Computed values

GGA-PBEsol predicts that F5 K1 Li1 O1 Rb1 Ti1 (space group No. 44) has a lowest optical phonon at the zone centre (negative if imaginary) of 92.16 cm⁻¹, a mean electronic relative permittivity of 2.518 and a long-wavelength refractive index (mean over directions) of 1.587. r²SCAN predicts that Hf4 Pt1 Si5 (space group No. 11) has an energy of formation of -0.73 eV per atom. r²SCAN predicts that Al3 Si1 (space group No. 11) has a density of 2.64 g/cm³, an energy above competing phases of 96 meV/atom, a cohesive energy of 3.76 eV/atom and a states at Fermi level of 0.35 per eV per atom. HSEsol gives MgAl4Te7 (space group P21) a calculated band gap of 1.84 eV. PET-MAD-S 1.6 (machine-learned potential) predicts that C2 Ti2 W1 (space group No. 127) has a volume of 10.6 Å³ per atom. r²SCAN gives Fe4 Ge4 Sc3 (space group No. 71) a volume of 15.9 Å³ per atom. r2SCAN+U+rVV10 gives Br3 H4 N1 V1 (space group No. 173) an energy above hull of 3 meV/atom and a density of 3.44 g/cm³. r²SCAN predicts that B6 Ba2 Eu1 O12 (space group No. 148) has a mean Bader charge (Ba) of 1.68 e, a mean Bader charge (Eu) of 1.67 e, a mean Bader charge (B) of 2.41 e and a mean Bader charge (O) of -1.62 e. r²SCAN predicts that Ge2 Pd1 Ti2 (space group No. 12) has an energy of formation of -0.60 eV per atom. r2SCAN with HSE06 band edges predicts that F_O in Ag1 Cu3 O2 (space group No. 166) has a transition level above valence band (+1/-1) of 1.08 eV and a transition level below conduction band (+1/-1) of 0.86 eV. r²SCAN gives Ba1 Cu1 F7 Mg1 (space group No. 14) (at 300 K) a cubic forces at classical thermal displacements percent of harmonic of 19, a four phonon percent of heat carrying phonons scattering of 6 and a tunnelling percent of conductivity of 19. r2SCAN+rVV10 gives Br6 In1 Mg1 Tl1 (space group No. 149) an energy above hull of 30 meV/atom, a cohesive energy of 2.95 eV/atom, a density of 4.64 g/cm³ and a formation energy with spin-orbit coupling of -1.186 eV/atom. r²SCAN gives Au5 Ca1 In2 (space group No. 71) a plasma frequency of 5.50 eV, a rms Fermi velocity of 8.84 ×10⁵ m/s, a resistivity times mean free path of 15.1 ×10⁻¹⁶ Ω m², a lowest plasma frequency of 4.94 eV, a highest plasma frequency of 5.83 eV and a resistivity times mean free path along best axis of 14.4 ×10⁻¹⁶ Ω m². r2SCAN shifted to the HSE06 gap gives O6 Os1 Rb5 (space group No. 12) a refractive index at 589 nm (at 37° from a) of 1.50, a refractive index at 589 nm (at 44° from b) of 1.79 and a refractive index at 589 nm (at 53° from a) of 1.91. GGA-PBEsol gives Co1 Fe6 Ni2 Pd3 (space group No. 12) a density of states within about 0.4 eV of the Fermi level of 0.845 states/eV per atom, a spin polarisation near the Fermi level of -44.79 %, a shear modulus (Hill average) of 92.77 GPa, a Young's modulus (Hill average) of 242.2 GPa, a highest zone-centre vibration of the computed cell of 307.8 cm⁻¹ and a largest spin moment on one atom of 2.742 μB. r²SCAN predicts that the (11-20) surface of SrZnBiH (space group P3m1) has a surface ionization energy of 4.33 eV. GGA-PBEsol predicts that Ag1 La2 Zn3 (space group No. 8) has a bulk modulus of 63 GPa. r2SCAN+rVV10 predicts that Cr1 Se3 Tl3 (space group No. 11) has a volume of 26.5 Å³ per atom. r2SCAN+D4 gives Bi3 Rh1 (space group No. 62) a net moment of 0.00 μB per atom. r²SCAN gives Ti6NS2 (space group C2/m) a nearest neighbours (Ti–N) of 2.07 Å and a nearest neighbours (Ti–S) of 2.45 Å. SCAN+rVV10 predicts that Hf_Sc in Cu1 In1 Sc1 (space group No. 194) (1 in 12) has a density of states within about 0.4 eV of the Fermi level of 0.613 states/eV per atom. r2SCAN+rVV10 with HSE06 band edges gives P on S's site in RbYS2 (space group R-3m) a unpaired electrons (charge +3) of 0.00, a unpaired electrons (charge +2) of 1, a unpaired electrons (charge 0) of 1 and a unpaired electrons (charge -1) of 0.00. r²SCAN gives F6 Hg1 Rb1 Rh1 (space group No. 149) a mean Bader charge (Rb) of 0.94 e, a mean Bader charge (Hg) of 1.29 e, a mean Bader charge (Rh) of 1.69 e and a mean Bader charge (F) of -0.65 e. r2SCAN + SOC gives CsAg3S2 (space group C2/m) (remark: The undoped crystal's own electrons and holes change the coefficient by 10 μV/K or more up to 10¹⁸ per cm³ at 600 K and up to 10¹⁹ at 900 K, and the second set's often at heavier doping and lower temperature too. Those values, of which some even have their sign reversed, hang on the gap, and on giving electrons and holes the same relaxation time. r2SCAN usually makes a gap too narrow. HSE06 gives these bands a gap of 1.31 eV) a undoped Seebeck coefficient with scattering by density of states (600 K) of -605 μV/K and a undoped Seebeck coefficient with scattering by density of states (900 K) of -403 μV/K. PBEsol + SOC gives Al1 Nb6 Te1 (space group No. 200) an electron phonon coupling lambda of 1.36, a three lowest branches share of lambda of 15 %, a superconducting temperature of 22 K, a superconducting temperature anisotropic of 23 K, a superconducting temperature by McMillan's formula of 21 K and a superconducting temperature by Allen and Dynes formula of 22 K. r²SCAN predicts that MgAgSb (space group I-4c2) (remark: signs depend on the cell's orientation) has a piezoelectric stress coefficient (e15) of 0.22 C/m² and a piezoelectric stress coefficient (e31) of 0.23 C/m². GGA-PBEsol gives Co2 Fe1 N1 Pt1 (space group No. 123) (+2% biaxial strain in the (001) plane, other dimensions held) a calculated band gap of 0.00 eV. HSE gives Mn2 P2 Ra1 (space group No. 139) a calculated band gap of 1.13 eV. r2SCAN+rVV10 gives Ca2 Ni1 (space group No. 12) a density of 2.69 g/cm³. r²SCAN gives dhcp Pd an interband ε2 (0.5 eV) of 93, an interband ε2 (0.75 eV) of 65, an interband ε2 (1 eV) of 45, an interband ε2 (1.25 eV) of 34, an interband ε2 (1.5 eV) of 26 and an interband ε2 (2 eV) of 20. r²SCAN gives the (10-10) surface of Cs2 F6 Hf1 (space group No. 164) (Cs-terminated, with F beneath) a surface energy of 0.20 J/m². r²SCAN gives Nb5 Ta2 Ti4 (space group No. 2) a states at the Fermi level of 1.46 per eV per atom.